r2SCAN meta-GGA gives TbEr(PO$_{4}$)$_{2}$ (I$\bar{4}$m2) an electron effective mass m$_{n}$* (density of states) of 3.9 m_0, a 300 K effective density of conduction-band states N$_{C}$ of 2e+20 cm⁻³, a ΔE to next CB of 0.07 eV, a hole effective mass m$_{p}$* of 3.1 m_0, a density of states effective mass of holes of 4.2 m_0 and an effective valence band density of states (300 K) of 2.2e+20 cm⁻³.
r2SCAN meta-GGA predicts that Er2Ru2O7 (Fd-3m) has an electron effective mass m$_{n}$* (density of states) of 1.2 m_0, a 300 K effective density of conduction-band states N$_{C}$ of 3.2e+19 cm⁻³, an energy offset of the next same-spin conduction band of 0.28 eV, a hole effective mass m$_{p}$* of 2.0 m_0, a density of states effective mass of holes of 1.9 m_0 and an effective valence band density of states (300 K) of 6.5e+19 cm⁻³.
r2SCAN meta-GGA gives BaMn2FeH8 (P-3) an electron effective mass m$_{n}$* (density of states) of 2.4 m_0, a 300 K effective density of conduction-band states N$_{C}$ of 9.4e+19 cm⁻³, an energy offset of the next same-spin conduction band of 0.63 eV, a hole effective mass m$_{p}$* of 10 m_0, a density of states effective mass of holes of 10 m_0 and an effective valence band density of states (300 K) of 8.4e+20 cm⁻³.
r2SCAN meta-GGA predicts that TlP$_{2}$IO$_{8}$ (C2/m) has an electron effective mass m$_{n}$* (density of states) of 4.6 m_0, a 300 K effective density of conduction-band states N$_{C}$ of 2.5e+20 cm⁻³, a ΔE to next CB of 0.45 eV, a hole effective mass m$_{p}$* of 1.7 m_0, a density of states effective mass of holes of 3.2 m_0 and an effective valence band density of states (300 K) of 1.4e+20 cm⁻³.